formula; space group; case; method; remark; total energy relative to the calculation initialised with parallel magnetic moments [meV per Co atom]
HfZr3Co4Pt4In4; P-43m; spins up-up-down-down; DFT-LDA; doubtful; 11.65